{"formula": "Mg2 Mo1 O5", "sg": "C2/m", "case": "(201) face", "xc": "r2SCAN", "surface energy [J/m2]": 0.56}
{"formula": "Co1 Si3 Y3", "sg": "C2/m", "case": "(010) face, terminated by Co1 Si3 Y3 over Co1 Si3 Y3", "xc": "r2SCAN", "surface energy [J/m2]": 1.72}
{"formula": "Cd2 Hg1 Mg4 Sb16 Zn1", "sg": "P1", "case": "(2-10) face", "xc": "r2SCAN+rVV10", "remark": "perhaps lowered by a distortion", "surface energy [J/m2]": 0.52}
{"formula": "Ba1 Mn3 O12 P3", "sg": "Imma", "case": "(011) face, terminated by half a plane of MnO4 over 2 Mn", "xc": "r2SCAN", "surface energy [J/m2]": 0.95}
{"formula": "Al3 Au1 Ge2 Y3", "sg": "P-62m", "case": "(10-10) face, 18.1 Å film", "xc": "PBEsol", "surface energy [J/m2]": 1.15}
{"formula": "B1 Co1 Fe1", "sg": "Fmmm", "case": "(100) face", "xc": "r2SCAN", "surface energy [J/m2]": 2.73}
{"formula": "Ba3 Br1 O2", "sg": "P2_1/m", "case": "(110) face", "xc": "r2SCAN", "surface energy [J/m2]": 0.30}
{"formula": "Ca2 Cu6 P5", "sg": "I4/mmm", "case": "(105) face", "xc": "r2SCAN", "surface energy [J/m2]": 0.76}